Computed values

[r2SCAN+rVV10] triclinic C16H14CuIN2S3 [No. 2]: stiffness coefficient c24 = -1.1 GPa, stiffness coefficient c25 = 0.7 GPa, stiffness coefficient c26 = -5.5 GPa, stiffness coefficient c34 = -0.7 GPa, stiffness coefficient c35 = 0.2 GPa, stiffness coefficient c36 = -1.4 GPa